DFT results

Compound, Space group, Theory, Result
NaBaSb, P-62m, r2SCAN+rVV10 shifted to the HSE06 gap, refractive index at 589 nm (E ⊥ c) 3.80; refractive index nc at 589 nm 3.37
HgBeSe2, I-42d, r2SCAN shifted to the HSE06 gap, refractive index at 589 nm (E ⊥ c) 3.21; refractive index nc at 589 nm 2.94
Ca7Cu17O24, Pm, r2SCAN shifted to the HSE06 gap, refractive index at 589 nm in a direction 7° from the a axis 1.99; 589 nm index of refraction with vibration direction nearly normal to (001) 2.29; real part of the refractive index for E ∥ b at 589 nm 3.42
Cs3Ca2US6, C2/m, r2SCAN+rVV10 shifted to the HSE06 gap, refractive index along c* at a wavelength of 589 nm 2.13; refractive index na at 589 nm 2.17; real part of the refractive index for E ∥ b at 589 nm 2.17
TlNiSbCl6, "P312, trigonal", r2SCAN+U+rVV10 shifted to the HSE06 gap, refractive index at 589 nm (E ⊥ c) 2.08; refractive index nc at 589 nm 2.06
YAgSnTe3, "P21/m, monoclinic", r2SCAN+rVV10 shifted to the HSE06 gap, "RI (589 nm, ⊥ bc plane) 4.58; refractive index nc at 589 nm 5.54; real part of the refractive index for E ∥ b at 589 nm 5.68"
KNiVO4·H2O, "Pmn21, orthorhombic", r2SCAN+U shifted to the HSE06 gap, refractive index na at 589 nm 1.87; real part of the refractive index for E ∥ b at 589 nm 1.92; refractive index nc at 589 nm 1.94
MnIn2Se2S2, "C2, monoclinic", r2SCAN+rVV10 shifted to the HSE06 gap, real part of the refractive index at 589 nm with the electric field 6° off the b axis 2.63; 589 nm index of refraction with vibration direction nearly normal to (001) 2.66; refractive index at 589 nm in a direction 3° from the a axis 2.72
Pr3SbO7, "Cmcm, orthorhombic", r2SCAN shifted to the HSE06 gap, refractive index na at 589 nm 2.02; real part of the refractive index for E ∥ b at 589 nm 2.00; refractive index nc at 589 nm 2.02
RbMg(CO3)F, "P-62m, hexagonal", r2SCAN shifted to the HSE06 gap, refractive index at 589 nm (E ⊥ c) 1.59; refractive index nc at 589 nm 1.46
CsMnSbCl6, P312, r2SCAN+U+rVV10 shifted to the HSE06 gap, refractive index at 589 nm (E ⊥ c) 1.90; refractive index nc at 589 nm 1.86
K2SrCu(NO2)6, "Fmmm, orthorhombic", r2SCAN shifted to the HSE06 gap, refractive index na at 589 nm 1.76; real part of the refractive index for E ∥ b at 589 nm 1.76; refractive index nc at 589 nm 1.67
InGaF4, C2/c, r2SCAN shifted to the HSE06 gap, "refractive index (589 nm, nearly ⊥ bc plane) 1.73; refractive index at 589 nm at 4° to the c axis 1.86; real part of the refractive index for E ∥ b at 589 nm 1.88"
MgAl2(PO4)2(OH)2·8H2O, P-1, r2SCAN shifted to the HSE06 gap, refractive index at 589 nm at 28° to the c axis 1.53; refractive index at 589 nm in a direction 57° from the a axis 1.53; refractive index at 589 nm in a direction 34° from the a axis 1.55
BaCuH3, "Cmc21, orthorhombic", r2SCAN shifted to the HSE06 gap, refractive index na at 589 nm 2.52; real part of the refractive index for E ∥ b at 589 nm 2.52; refractive index nc at 589 nm 2.56
KTi2V3O12, "R-3c, rhombohedral", r2SCAN shifted to the HSE06 gap, refractive index at 589 nm (E ⊥ c) 2.18; refractive index nc at 589 nm 2.19
Cs2ReO2Cl4, "I4/mmm, tetragonal", r2SCAN+rVV10 shifted to the HSE06 gap, refractive index at 589 nm (E ⊥ c) 1.99; refractive index nc at 589 nm 2.03
PbHSe, "P21/c, monoclinic", r2SCAN+rVV10 shifted to the HSE06 gap, refractive index na at 589 nm 2.65; refractive index nc at 589 nm 4.42; real part of the refractive index for E ∥ b at 589 nm 4.44
CsLiYCl5, "C2/c, monoclinic", r2SCAN+rVV10 shifted to the HSE06 gap, refractive index at 589 nm at 17° to the c axis 1.65; refractive index at 589 nm in a direction 37° from the a axis 1.67; real part of the refractive index for E ∥ b at 589 nm 1.67
KSnBi, "P63mc, hexagonal", r2SCAN+rVV10 shifted to the HSE06 gap, refractive index at 589 nm (E ⊥ c) 4.80; refractive index nc at 589 nm 3.04
Ca2Bi2O7, "Imma, orthorhombic", r2SCAN shifted to the HSE06 gap, refractive index na at 589 nm 2.38; real part of the refractive index for E ∥ b at 589 nm 2.31; refractive index nc at 589 nm 2.30
AgUI6, P-31m, r2SCAN+rVV10 shifted to the HSE06 gap, refractive index at 589 nm (E ⊥ c) 2.62; refractive index nc at 589 nm 2.29
Sm2MnTiO6, "P21/c, monoclinic", r2SCAN+U shifted to the HSE06 gap, refractive index at 589 nm at 21° to the c axis 2.21; refractive index at 589 nm in a direction 13° from the a axis 2.25; real part of the refractive index for E ∥ b at 589 nm 2.26
C11H8ClN3O, P-1, r2SCAN+rVV10 shifted to the HSE06 gap, real part of the refractive index at 589 nm with the electric field 23° off the b axis 1.54; refractive index at 589 nm at 40° to the c axis 2.03; refractive index at 589 nm in a direction 44° from the a axis 2.16
Tl2Cu2Zr3S8, C2/m, r2SCAN shifted to the HSE06 gap, refractive index at 589 nm in a direction 10° from the a axis 3.10; real part of the refractive index for E ∥ b at 589 nm 3.23; refractive index at 589 nm at 35° to the c axis 3.47
Cs2US4, I4/mmm, r2SCAN shifted to the HSE06 gap + SOC, refractive index at 589 nm (E ⊥ c) 2.55; refractive index nc at 589 nm 2.83
C7H8N2O3, "Pnma, orthorhombic", r2SCAN+rVV10 shifted to the HSE06 gap, refractive index na at 589 nm 2.28; real part of the refractive index for E ∥ b at 589 nm 1.54; refractive index nc at 589 nm 2.71
Li6TlNbO6, R-3m, r2SCAN shifted to the HSE06 gap + SOC, refractive index at 589 nm (E ⊥ c) 2.22; refractive index nc at 589 nm 2.14
NaBiS2, "R-3m, rhombohedral", r2SCAN shifted to the HSE06 gap + SOC, refractive index at 589 nm (E ⊥ c) 4.02; refractive index nc at 589 nm 3.28
C2H3O3PPb, "R-3, rhombohedral", r2SCAN+rVV10 shifted to the HSE06 gap, refractive index at 589 nm (E ⊥ c) 1.84; refractive index nc at 589 nm 1.78
Tl2PtTe3O12, "R-3m, rhombohedral", r2SCAN shifted to the HSE06 gap, refractive index at 589 nm (E ⊥ c) 2.19; refractive index nc at 589 nm 2.24
K2LiP, "Cmcm, orthorhombic", r2SCAN+rVV10 shifted to the HSE06 gap, refractive index na at 589 nm 2.84; real part of the refractive index for E ∥ b at 589 nm 2.85; refractive index nc at 589 nm 2.85